Computed values

strontium orthostannate (space group Pbam, orthorhombic), at 600 kelvin | r2SCAN | lattice thermal conductivity (a) 3.4 W/(m K) | lattice thermal conductivity (b) 4.1 W/(m K) | lattice thermal conductivity (c) 5.7 W/(m K)
SrMnSi2O6 (space group C2/c, monoclinic), at 600 kelvin | r²SCAN+U | lattice thermal conductivity (a) 2.2 W/(m K) | lattice thermal conductivity (b) 1.9 W/(m K) | lattice thermal conductivity (c) 3.5 W/(m K)